DFT results

Formula & Space group & System & Theory & Remark & Formation energy with the Fermi level at midgap [eV] \\
\hline
monoclinic In₃AsP₂ & #9 & O_{P} defect, 4a site (0.38, 0.42, 0.13), most favorable growth conditions for the defect & r²SCAN+rVV10 with HSE06 band edges & - & 1.42 \\
GaAlP2 & R3m & Al on Ga's site, in the growth that favours it most & r²SCAN with HSE06 band edges & - & 0.00 \\
RuP3 & P-1 & S on P's site, site 2i at 0.18 0.05 0.94, in the growth that favours it most & r²SCAN with HSE06 band edges & further charges may be stable & 0.34 \\
rhombohedral ordered Ga₀.₅Al₁.₅O₃ & #148 & Alᵢ defect, in the growth environment that most promotes this defect & r²SCAN with HSE06 band edges & further charges may be stable & 3.72 \\
rhombohedral CdIn₄As₄S & #160 & Mg_{In} defect, 3a site (0, 0, 0.4), most favorable growth conditions for the defect & r²SCAN+rVV10 with HSE06 band edges & - & 0.86 \\
orthorhombic BaBe₂Si₂O₇ & #31 & Al_{Be} defect, in the growth environment that most promotes this defect & r²SCAN with HSE06 band edges & - & -0.08 \\
AgCu2PSe4 & I-42m & Ni on Cu's site, in the growth that favours it most & r²SCAN with HSE06 band edges & - & 0.91 \\
GeSiS3 & P21/c & interstitial H, in the growth that favours it most & r²SCAN+rVV10 with HSE06 band edges & - & 1.41 \\
Ag2Al2SeS3 & C2 & N on S's site, site 2b at 0 0.72 0.5, in the growth that favours it most & r²SCAN with HSE06 band edges & - & 2.02 \\
monoclinic Ba₂Bi₂O₅ & #14 & K_{Ba} defect, in the growth environment that most promotes this defect & r²SCAN with HSE06 band edges & - & -0.01 \\
Ba(ClO3)2·H2O & C2/c & interstitial Li, in equilibrium with the phases into which the crystal would decompose & r²SCAN with HSE06 band edges & further charges may be stable & 1.44 \\
monoclinic BaMg₃TiN₄ & #8 & Mg_{Ti} defect, in the growth environment that most promotes this defect & r²SCAN with HSE06 band edges & further charges may be stable & 0.72 \\
tetragonal CuMg₂GaSe₄ & #121 & N_{Se} defect, in the growth environment that most promotes this defect & r²SCAN with HSE06 band edges & further charges may be stable & 2.15 \\
Bi(HSeO3)(SeO3) & Cc & interstitial H, in the growth that favours it most & r²SCAN+rVV10 with HSE06 band edges & - & 0.84 \\
Mg8B5N10I & Imma & Li on Mg's site, site 8i at 0.2 0.25 0.03, in the growth that favours it most & r²SCAN with HSE06 band edges & further charges may be stable & 1.99 \\
monoclinic BaGeSiS₄ & #11 & v_{Si} defect, in the growth environment that most promotes this defect & r²SCAN+rVV10 with HSE06 band edges & - & 2.40 \\
cubic Zn₄P₆ON₁₂ & #217 & Hᵢ defect, in the growth environment that most promotes this defect & r²SCAN with HSE06 band edges & - & 1.26 \\
bixbyite In2O3 & Ia-3 & Ce on In's site, site 24d at 0.28 0 0.25, in the growth that favours it most & r²SCAN with HSE06 band edges & further charges may be stable & -0.69 \\
triclinic LiGeSe₂ & #2 & Br_{Se} defect, Wyckoff 2i, x = 0.26, y = 0.66, z = 0.07, growth conditions giving the defect its lowest formation energy & r²SCAN with HSE06 band edges & further charges may be stable & 0.68 \\
CuHg2AlTe4 & Pmn21 & Mg on Al's site, in the growth that favours it most & r²SCAN+rVV10 with HSE06 band edges & - & 0.15 \\
rhombohedral SrC₂O₂N₂ & #161 & v_{O} defect, 18b lattice site, (x, y, z) = (0.17, 0.42, 0.54), host decomposition phases as chemical reservoirs & r²SCAN with HSE06 band edges & further charges may be stable & 1.98 \\
tetragonal SrMgSbF & #129 & Hᵢ defect, in the growth environment that most promotes this defect & r²SCAN with HSE06 band edges & - & 1.54 \\
tetragonal AgHg₂GaS₄ & #121 & Hg_{Ga} defect, in the growth environment that most promotes this defect & r²SCAN with HSE06 band edges & - & 0.85 \\
cubic Mg₂Ge & - & Hᵢ defect, in the growth environment that most promotes this defect & r²SCAN with HSE06 band edges & - & 1.72 \\